First-principles data

r²SCAN gives RbScO$_2$ (I$\bar{4}$2d, tetragonal) (at 3 GPa) a lowest optical phonon at the zone centre (negative if imaginary) of 86.70 cm⁻¹, a mean electronic relative permittivity of 3.127, a long-wavelength refractive index (mean over directions) of 1.768 and a birefringence (extraordinary less ordinary index) of -0.048.